Q: What does r2SCAN give for PtCuZn₃ (space group #15) (remark: metallic, and in good metals electrons carry most of the heat)?
A: The B/G is 3.50, the longitudinal sound velocity v_L is 4.28 km s⁻¹, the transverse elastic wave velocity v_t is 1.95 km s⁻¹, the mean sound velocity v_m is 2.19 km s⁻¹, the θ_D is 274 K and the minimum lattice thermal conductivity κ_min is 0.80 W/m·K.